Calculations on L12 MnPt3 with r²SCAN yield a total spin moment per formula unit of 4.62 μB.
Calculations on Ag3TaS4 (space group P-43m) with r2SCAN+rVV10 yield a total magnetic moment of 0.00 μB per formula unit.
With HSE06, we obtain for GaAlO3 (space group R32) a magnetic moment of 0.00 μB per formula unit.
Calculations on Sc4AlAs (space group I4mm) with r²SCAN yield a net moment per formula unit of 0.98 μB.